Computed values

| formula | space group | system | theory | result |
|---|---|---|---|---|
| Ti8CO4 | #115 | point defect N_O (site 2 of 3), sublattice concentration 1/8 | DFT (r2SCAN) | lattice constant a 4.218 Å; lattice parameter c 8.447 Å; mean distance between the dopant and its 6 nearest neighbours 2.068 Å; change in average atomic volume 0.357 % |
| VCrRhPt | I-4m2 | - | r2SCAN+SOC | magnetocrystalline anisotropy K -1.62 MJ/m³; magnetocrystalline anisotropy energy -0.28 meV per magnetic atom |